Q: What does HSE06 give for ε-FeSi?
A: The volume of the unit cell is 84.11 Å³, the number of atoms in the cell is 8 and the volume per atom is 10.51 Å³.

Task: estimate the MACE-MPA-0 (machine-learned potential) result for HfV₄ (space group C2/m) (remark: doubtful: it relaxed to a cell whose proportions differ from the given one's by over 8%).
Answer: volume of the unit cell (Z = 2) 153.6 Å³ and volume per atom 15.36 Å³

Q: What does PBE give for HfTaSi₄ (space group Pmma)?
A: The volume of the unit cell (12 atoms) is 189.4 Å³ and the volume per atom is 15.78 Å³.

Task: estimate the r²SCAN result for ZnNiP (space group P4/nmm).
Answer: volume of the unit cell (6 atoms) 78.08 Å³

Task: estimate the PBEsol result for KErPo₂ (space group P6₃/mmc).
Answer: volume of the unit cell 296.1 Å³ and number of formula units Z 2

Q: What does r²SCAN give for TaPt (space group P4/nmm)?
A: The volume of the unit cell (4 atoms) is 66.81 Å³.

Task: estimate the LDA+U result for GeTiO₄ (space group Cmmm).
Answer: volume of the unit cell (12 atoms) 117.2 Å³

Q: What does PBEsol+D3(BJ) give for InAl₅As₃P₃ (space group P3m1)?
A: The volume of the unit cell is 262.7 Å³ and the number of formula units Z is 1.

Q: What does PET-OMAD-S (machine-learned potential) give for Sc3As2S (space group Immm)?
A: The volume of the unit cell is 227.4 Å³ and the number of formula units Z is 2.

Q: What does PBE give for Au₂PbP₂ (space group Cmcm)?
A: The volume of the unit cell (20 atoms) is 432.5 Å³.

Q: What does vdW-DF-C09 give for MoSSe (space group P3m1)?
A: The volume of the unit cell (Z = 4) is 227.1 Å³.

Q: What does r²SCAN give for Ba2YF7 (space group C2/c)?
A: The volume of the unit cell (Z = 4) is 604.8 Å³.